Task: estimate the r²SCAN result for VRu2Ir (P1).
Answer: mean Bader basin volume (V) 9.0 Å³, mean Bader basin volume (Ru) 14.5 Å³ and mean Bader basin volume (Ir) 16.3 Å³

Task: estimate the r²SCAN result for Ba3Au3Ga (C2/m).
Answer: mean Bader basin volume (Ba) 29.8 Å³, mean Bader basin volume (Au) 36.0 Å³ and mean Bader basin volume (Ga) 22.3 Å³